Mo2O3 in R-3c, No. 167 by r2SCAN+U, quasi-harmonic to first order, at constant pressure, with the electrons' part, if any -> heat capacity at constant pressure at 300 K by r2SCAN+U 96.0 J/(mol K)
low-temperature tetragonal La2NiO4 by r2SCAN+U, quasi-harmonic to first order, at constant pressure, with the electrons' part, if any -> heat capacity at constant pressure at 300 K by r2SCAN+U 149.8 J/(mol K)
Er2Mo2O7 in I4_1/a, No. 88 by r2SCAN+U, quasi-harmonic to first order, at constant pressure, with the electrons' part, if any -> heat capacity at constant pressure at 300 K by r2SCAN+U 220 J/(mol K)
Mg2MoO4 in Pbca by r2SCAN+U, quasi-harmonic to first order, at constant pressure, with the electrons' part, if any -> heat capacity at constant pressure at 300 K by r2SCAN+U 132.3 J/(mol K)
ordered Ba0.25Sr2.75Fe2O6 in C2/m, No. 12 by r2SCAN+U, quasi-harmonic to first order, at constant pressure, with the electrons' part, if any -> heat capacity at constant pressure at 300 K by r2SCAN+U 234 J/(mol K)
Mo3ReO12 in P1 by r2SCAN+U, quasi-harmonic to first order, at constant pressure, with the electrons' part, if any -> heat capacity at constant pressure at 300 K by r2SCAN+U 298 J/(mol K)
LiCuO2 in I4_1/amd, No. 141 by r2SCAN+U, quasi-harmonic to first order, at constant pressure, with the electrons' part, if any -> heat capacity at constant pressure at 300 K by r2SCAN+U 79.2 J/(mol K)
schafarzikite-type CoAs2O4 by r2SCAN+U, quasi-harmonic to first order, at constant pressure, with the electrons' part, if any -> heat capacity at constant pressure at 300 K by r2SCAN+U 137.9 J/(mol K)